Calculated properties

Y3TcO7 (space group C2221); HSE06; theoretical band gap: 2.0 eV
Hg2CdSTe2 (space group Cm), at the lattice parameters of Hg2ZnSTe2; HSE06; theoretical band gap: 0.5 eV
Cd15MnO16 (space group Im-3m); HSE06; theoretical band gap: 0.2 eV
Mg2RhPd2Zn5 (space group P4/mbm); r2SCAN; theoretical band gap: 0.0 eV
K2Os3NbO12 (space group C2); HSE06; theoretical band gap: 1.1 eV
MnBr4 (space group C2/c); HSE06; theoretical band gap: 0.4 eV
Ga9Sb13 (space group Amm2); HSE06; theoretical band gap: 0.8 eV
Rb2PbI2F2 (space group I4/mmm); HSE06; theoretical band gap: 3.9 eV
spinel CdFe2O4 (space group Fd-3m), on the r2SCAN+U structure; PBEsol+DMFT at 600 K, paramagnetic; theoretical band gap: 3.3 eV; vs experiment: band gap = 2.3 eV (n-type electrode)
Y6Rh2Al5SnGe4 (space group Amm2); r2SCAN-L; theoretical band gap: 0.0 eV
Bi2MoSbO8 (space group Cmmm); HSE06; theoretical band gap: 1.7 eV
Cr3Co2Ga2 (space group R3m); HSE06; theoretical band gap: 0.0 eV
FrAgF5 (space group C2/m), (100) surface, 8.9 Å film; HISS; theoretical band gap: 0.0 eV
Ti3MnFe2 (space group P4/mmm), at 8 GPa; r2SCAN+SOC; theoretical band gap: 0.0 eV
Ba3TeO6 (space group Fm-3m); HSE06; theoretical band gap: 5.3 eV
BaCuBi (space group P-6m2); HSE06; theoretical band gap: 0.1 eV
(0 1 0)-oriented Ag2HgSiS3Se surface (space group Cm), 7.9 Å thick film; HSE06; theoretical band gap: 2.5 eV
Ca11GaP9 (space group Iba2); HSE06; theoretical band gap: 2.2 eV
SrRh4P3 (space group P4/mmm), strained +3.6% in shear between [110] and [001]; optB88-vdW; theoretical band gap: 0.0 eV
TaRu3Si2 (space group P4/mmm); HSEsol; theoretical band gap: 0.0 eV
Ba2Cu2STeSe (space group Cm), +2% biaxial strain in the (001) plane; HSE06; theoretical band gap: 1.7 eV
Cr2GaC (space group C2/m); OFR2; theoretical band gap: 0.0 eV; vs experiment: Cr2GaC (Cr2AlC type, P63/mmc): band gap = 0 eV (a metal, no gap)
LiPd3Al (space group Cmcm); r2SCAN; theoretical band gap: 0.0 eV
Na2HfBr6 (space group C2/m); HSE06; theoretical band gap: 4.2 eV